formula, space group, case, experiment, theory, remark, result
MnNi₅Ga₄, P4/mmm, -, -, BEEF-vdW, -, density of states within about 0.2 eV of the Fermi level 0.539 states/eV per atom; spin polarisation near the Fermi level -10.19 %; largest spin moment on one atom 3.579 μB
C₁₁H₆Cl₂FN, P1̄, -, -, DFT-HSE06, -, calculated least direct gap 4.45 eV; calculated band gap with spin-orbit coupling 4.20 eV
Ba₄Sn₃VO₁₂, I4/mmm, -, -, r2SCAN+U, -, hole mass (in the ab plane) 4.3 m_e; hole mass (along c) 4.7 m_e
Na₂ScHf₂As₃S₂, I4/mmm, -, -, DFT-r2SCAN, -, net moment 0.00 μB/atom
half-Heusler TaRhSn, -, "(331)-oriented surface, a half-occupied layer of Ta termination above Rh, from the bulk band edges", -, DFT-HSE06, -, surface electron affinity 3.73 eV
Ca₂Ag₆Al₃, R3̄c, -, -, DFT-r2SCAN, -, states at the Fermi level 0.40 per eV per atom
stillwellite-type PrSiBO₅, P3₁, -, -, DFT-r2SCAN, 4f levels left out, energy above hull 0.0 meV/atom; density 4.76 g/cm³
InGa₅P₅Sb, P3m1, -, -, PET-OMat-S (machine-learned potential), without LO-TO splitting, top optical phonon 361 cm-1
RbNiCrF₆, P312, -, -, r2SCAN+U, -, magnetisation 0.080 T
AlB2-type yttrium diboride, P6/mmm, -, -, DFT-r2SCAN, -, contrast of the reflectance between polarisations at 633 nm 8 points
half-Heusler ZrIrAs, F4̄3m, "(110)-oriented surface, 17.2 Å slab", -, DFT-r2SCAN, -, mean distance to the nearest neighbour 2.603 Å; distance between the film's outermost nuclei 15.22 Å; shortest distance between two atoms 2.478 Å
ZrPdCu₄, F4̄3m, -, -, EAM (force field), -, longitudinal speed of sound in a polycrystal 4.880 km/s; transverse speed of sound in a polycrystal 2.417 km/s; elastic Debye temperature 340.1 K
chalcopyrite CdSnP2, I-42d, +1.5% biaxial strain in the (001) plane, "unstrained CdSnP2 (chalcopyrite, I-42d): band gap 1.17 eV (direct, lowest interband transition A)", HSEsol, -, calculated band gap 0.96 eV
PbBiTe3, P-31m, -, -, HSE06+D3(BJ), -, calculated band gap 0.00 eV
LiFeP, P4/nmm, -, -, "Meep, on r2SCAN+rVV10", -, wire-grid extinction ratio at 365 nm 18.1 dB; wire-grid transmittance at 365 nm 64 %
ScRhGa₄, Cmcm, -, -, DFT-r2SCAN, -, mean Bader charge (Sc) 1.55 e; mean Bader charge (Rh) -1.22 e; mean Bader charge (Ga) -0.08 e
anti-ThCr2Si2-type Gd₂BiO₂, -, -, -, DFT-HSE06, -, net moment 2.80 μB/atom
Cs2KGaF6, Fm-3m, +3% uniaxial strain along [001], -, DFT-PBEsol, doubtful, hole mass (harmonic mean over directions) 9.251 m_e
BaPd₄As₆, C2/c, -, -, DFT-HSE06, -, calculated least direct gap 0.22 eV; calculated band gap with spin-orbit coupling 0.16 eV; calculated least direct gap with spin-orbit coupling 0.22 eV
MoAl₁₂, Im3̄, -, -, DFT-r2SCAN, -, plasma frequency 3.64 eV; rms Fermi velocity 5.69 ×10⁵ m/s; resistivity times mean free path 22.7 ×10⁻¹⁶ Ω m²
film of monoclinic La₂SiO₅(010) on orthorhombic PtO₂(110), -, -, -, r2SCAN+rVV10, -, work of separation 1.58 J/m²; shortest distance across 1.99 Å; interface dipole -2.23 eV
potassium neodymium tetraphosphate, C2/c, -, -, DFT-r2SCAN, -, nearest neighbours (P–O) 1.48 Å; nearest neighbours (Nd–O) 2.43 Å; nearest neighbours (K–O) 2.76 Å
wurtzite-stannite copper cadmium germanium sulfide, Pmn2₁, "interstitial hydrogen, optimal growth conditions for forming the defect", -, r2SCAN with HSE06 band edges, -, formation energy with Fermi level in mid gap 1.70 eV
SrRuIrSe₆, P312, -, -, SevenNet-l3i5 (machine-learned potential), -, volume 24.3 Å³/atom